Simulation summary

BiFeO3 [R3m] was studied in PBEsol+U, where its max. energy harvesting FoM equals 103 GPa.